orthorhombic GaNiTb₂ (Amm2, No. 38) / r2SCAN meta-GGA (remark: 4f levels left out) / computed electronic band gap 0.00 eV
tetragonal Br₄CsGeRb (I4mm, No. 107) / r²SCAN+rVV10 / ΔEf -1.43 eV atom⁻¹
(101) orthorhombic CaPtSr surface (Pnma, No. 62), SrPt-terminated, with Sr beneath / r2SCAN meta-GGA / surface energy 0.60 J/m²
orthorhombic GeIrNi₁₄ (Amm2, No. 38) / r2SCAN meta-GGA / N(EF) with SOC 1.08 per eV per atom
orthorhombic F₁₁NpZr₂ (Ibam, No. 72) / r²SCAN+U / ΔEf -4.08 eV atom⁻¹
monoclinic AlN₃SiSr (P2₁, No. 4), at 300 K / r2SCAN meta-GGA / lattice component of thermal conductivity (κl) 18 W m-1 K-1 / monoisotopic lattice thermal conductivity 18 W m-1 K-1 / phonon thermal conductivity κph in grains of size 100 nm 7.4 W m-1 K-1 / lattice heat diffusivity 8.2 mm²/s / ρc_v 2.23 MJ/(m³ K) / heat-capacity-weighted anharmonic phonon linewidth as a percentage of frequency 0.93
orthorhombic As₄Ca₂Cs₃RbSr₂ (Fmm2, No. 42) / rev-vdW-DF2 / atomic volume 39.2 Å³/atom
LuZr4TiGe4 (P4/m) / AM05 / DOS near EF (about ±0.2 eV) 0.932 states/eV per atom
rhombohedral SeTeZn₂ (R3̄m, No. 166) / PET-MAD-S 1.6 (machine-learned potential) / G_VRH 34.06 GPa / E_Hill 87.56 GPa / single-crystal elastic constant C11 112.2 GPa / single-crystal elastic constant C12 47.29 GPa / single-crystal elastic constant C13 44.27 GPa / single-crystal elastic constant C33 116.6 GPa
monoclinic AsB₂In₄N₄P (Cm, No. 8) / r2SCAN meta-GGA / ΔEf -0.18 eV atom⁻¹
monolayer WSe₂ stacked on monolayer MoₓW₁₋ₓSe₂ (x = 0.25) / HSE06 with r²SCAN's spin-orbit shift / computed energy gap of Mo₀.₂₅W₀.₇₅Se₂ 1.741 eV / computed energy gap of WSe₂ 1.720 eV
tetragonal Y₄Zr (I4/m, No. 87) / r2SCAN meta-GGA / Zr atomic magnetic moment μ(Zr) -0.20 μ_B
trigonal F₉LiRb₃Tl₂ (P3̄m1, No. 164) / r2SCAN meta-GGA / bare intraband plasma frequency ħω_p 1.83 eV / minimum unscreened plasma energy over polarizations 0.60 eV / lowest volume plasmon energy Ep 1.44 eV / threshold photon energy ħω_ib for interband absorption 4.72 eV / energy width of the transparent range above the plasmon 3.28 eV / solar absorptance of an opaque sample 79 %
monoclinic C₅CrMo₂W₂ (Pm, No. 6), Amm2 order with 25% unlike pairs / DFT (PBEsol) / DOS near EF (about ±0.4 eV) 0.233 states/eV per atom
trigonal Cl₁₈CsFeLaZr₆ (P3̄1c, No. 163) / r²SCAN+rVV10 / magnitude of CQ(La) 8.33 MHz / max. NQR freq. (La) 1.79 MHz / electric field gradient Vzz at Fe -0.082 ×10²¹ V/m² / EFG asymmetry parameter η at the Fe site 0.00 / electric field gradient Vzz at Zr -8.39 ×10²¹ V/m² / EFG asymmetry parameter η at the Zr site 0.04
C10H6N2S2 (C2/c) / r²SCAN+rVV10 / pressure coefficient of the band gap dE_g/dP -158 meV/GPa / computed band gap volume deformation potential 2.11 eV / computed change in the smallest direct energy gap per unit volumetric strain 1.80 eV / bulk modulus of elasticity 13.4 GPa